First-principles data

crystal  symmetry  theory  result
MoPt₃  C2/m, monoclinic  r²SCAN  unit-cell volume 849.5 Å³; number of atoms in the cell 56
Na₂Gd₃F₁₁  P1, triclinic  PBE  unit-cell volume 230.4 Å³; number of formula units Z 1
YPt₉In₂  P4/mmm, tetragonal  r²SCAN  unit-cell volume 198.1 Å³; number of atoms in the cell 12
NaHgBr₂  R-3m, rhombohedral  PET-OMat-S (machine-learned potential)  unit-cell volume (hexagonal axes) 360.4 Å³; number of atoms in the cell 12; volume per atom 30.04 Å³